| Crystal | Space group | Functional | Result |
|---|---|---|---|
| MoV5 | Cmmm, no. 65 | DFT-r2SCAN | log moment slope with log volume 18.7; hydrostatic bulk modulus 168 GPa |
| Fe2RhIr6 | P-1 | DFT-r2SCAN | log moment slope with log volume 0.90; hydrostatic bulk modulus 301 GPa |
| In4NiCe | Cmcm, no. 63 | DFT-r2SCAN | log moment slope with log volume 0.48; hydrostatic bulk modulus 71.6 GPa |
| MnCo5Ga4 | P4/mmm | DFT-r2SCAN | log moment slope with log volume 1.63; hydrostatic bulk modulus 175 GPa |
| ZnCo3C | Pm-3m, no. 221 | DFT-r2SCAN | log moment slope with log volume 2.40; hydrostatic bulk modulus 205 GPa |
| A15 V3Ge | Pm-3n, no. 223 | DFT-r2SCAN | log moment slope with log volume -1.94 |
| Pt2PdMn | P4/mmm, no. 123 | DFT-r2SCAN | log moment slope with log volume 0.53; hydrostatic bulk modulus 201 GPa |
| Co2CsS2 | I4/mmm, no. 139 | DFT-r2SCAN | log moment slope with log volume -0.03; hydrostatic bulk modulus 48.8 GPa |
| CrTaP | P-62m, no. 189 | DFT-r2SCAN | log moment slope with log volume 3.80; hydrostatic bulk modulus 215 GPa |
| Ni2CoV | Amm2, no. 38 | DFT-r2SCAN | log moment slope with log volume 2.82; hydrostatic bulk modulus 219 GPa |
| Zn2Ni4Mn2C | I4/mmm, no. 139 | DFT-r2SCAN | log moment slope with log volume 0.81; hydrostatic bulk modulus 164 GPa |
| ScHfNiIr | F-43m | DFT-r2SCAN | log moment slope with log volume 7.16; hydrostatic bulk modulus 164 GPa |
| Ti3MnCu2S8 | R-3m, no. 166 | DFT-r2SCAN | log moment slope with log volume 0.20; hydrostatic bulk modulus 89.5 GPa |
| Y7C2Sb3 | Cmmm, no. 65 | DFT-r2SCAN | log moment slope with log volume 3.14; hydrostatic bulk modulus 64.9 GPa |
| CoZn2 | Cmcm | DFT-r2SCAN | log moment slope with log volume 1.35; hydrostatic bulk modulus 134 GPa |
| FeCr3B2 | Fmm2, no. 42 | DFT-r2SCAN | log moment slope with log volume 4.81; hydrostatic bulk modulus 249 GPa |